1. Br3 Cl1 Na2 Pd1 [Amm2, No. 38]: r2SCAN unit cell volume (Z = 2) 376.0 Å³
2. Co1 Mn1 [Pmma, No. 51]: MEAM (force field) unit cell volume (Z = 2) 45.68 Å³
3. Ag1 Al3 La3 Si2 [P6̄2m, No. 189]: r2SCAN unit cell volume (9 atoms) 205.7 Å³
4. Ag1 V2 [Fmmm, No. 69]: HSE12s unit cell volume (12 atoms) 173.8 Å³
5. Ag2 B1 Ba1 Se4 [I4̄2m, No. 121]: r2SCAN unit cell volume (Z = 2) 377.1 Å³, volume per atom 23.57 Å³
6. C2 Ge2 Nb1 Zr3 [Cmm2, No. 35]: PBE unit cell volume (16 atoms) 325.9 Å³
7. Sr2Be3Al2O8 [Pmn21]: r2SCAN unit cell volume (Z = 2) 329.7 Å³, volume per atom 10.99 Å³
8. Pt1 Ru9 [P6̄m2, No. 187]: PET-MAD-S 1.6 (machine-learned potential) unit cell volume 137.0 Å³, number of atoms in the cell 10
9. stishovite (SiO2) [P42/mnm]: PET-OMat-S (machine-learned potential) unit cell volume 48.30 Å³, number of atoms in the cell 6
10. hafnium dioxide [P3̄m1, No. 164]: r2SCAN+rVV10 unit cell volume (Z = 1) 40.57 Å³
11. F7 K3 Mg2 [I4/mmm, No. 139]: r2SCAN unit cell volume 332.1 Å³, number of atoms in the cell 24
12. Ga1 La3 Si1 [P2₁/m, No. 11]: r2SCAN unit cell volume 281.1 Å³, number of formula units Z 2